cubic TaFe (Pm-3m) / PET-OMat-S (machine-learned potential) / conventional cell volume: 28.74 Å³ / number of atoms in the cell: 2 / volume per atom: 14.37 Å³
orthorhombic TaNb2Ge6 (C222) / r²SCAN / conventional cell volume (Z = 2): 290.1 Å³
rhombohedral InGaSbP (R3m) / PET-MAD-S 1.6 (machine-learned potential) / conventional cell volume (hexagonal axes): 328.5 Å³ / number of atoms in the cell: 12 / volume per atom: 27.37 Å³
monoclinic YSc2AlN4 (C2/m) / LDA / conventional cell volume: 178.2 Å³ / number of atoms in the cell: 16
orthorhombic BeB2C2 (Pmmn) / r²SCAN / conventional cell volume (Z = 4): 155.8 Å³
orthorhombic LiAg3O2 (Ibam) / GGA-PBE / conventional cell volume: 347.9 Å³ / number of formula units Z: 4
Sc2Au3P4 (P1) / r²SCAN+rVV10 / conventional cell volume (72 atoms): 1383 Å³
orthorhombic RbLiHfO3 (Cmcm) / r²SCANh / conventional cell volume (Z = 4): 351.8 Å³
BeGaReO6 (P21) / r²SCAN / conventional cell volume: 248.2 Å³ / number of formula units Z: 2 / volume per atom: 13.79 Å³
tetragonal Pb5SnS6 (P4/mmm) / HSE / conventional cell volume (12 atoms): 315.1 Å³
orthorhombic Cs2NiAs2 (Cmcm) / r²SCAN / conventional cell volume (20 atoms): 647.6 Å³ / volume per atom: 32.38 Å³
monoclinic NbMoAs4 (P2/m) / GGA-PBEsol / conventional cell volume: 205.7 Å³ / number of atoms in the cell: 12
monoclinic CaHf4Nb6Sn4C8 (P2/m) / r²SCAN / conventional cell volume: 366.8 Å³ / number of atoms in the cell: 23
CdZn7O8 (P3m1) / BLYP / conventional cell volume: 213.0 Å³ / number of formula units Z: 1
orthorhombic Cu2HgGeS4 (Ama2) / GGA-PBEsol / conventional cell volume (32 atoms): 634.8 Å³ / volume per atom: 19.84 Å³
triclinic FeSi4As4 (P1) / r²SCAN / conventional cell volume (Z = 1): 161.5 Å³
tetragonal BaMg2Cu2 (I4/mmm) / GGA-PBE / conventional cell volume: 239.7 Å³ / number of atoms in the cell: 10
γ-TaNO / r²SCAN / conventional cell volume: 324.4 Å³ / number of atoms in the cell: 24 / volume per atom: 13.52 Å³
orthorhombic LiAg3TiSe2S2 (Cmm2) / SevenNet-0+D3(BJ) (machine-learned potential) / conventional cell volume (Z = 2): 419.6 Å³
A15 Mo3Ga / r²SCAN+SOC / conventional cell volume: 120.5 Å³ / number of formula units Z: 2
Fe3Al2Sn4 (Cmcm) / r²SCAN / conventional cell volume (36 atoms): 640.1 Å³ / volume per atom: 17.78 Å³
Sr4Ga6O12Te (I-43m) / HSE / conventional cell volume: 890.8 Å³ / number of atoms in the cell: 46
trigonal MgBe2P2 (P-3m1) / r²SCAN / conventional cell volume (Z = 1): 71.25 Å³
Y3Co8 (Im-3m) / r²SCAN / conventional cell volume (44 atoms): 675.4 Å³ / volume per atom: 15.35 Å³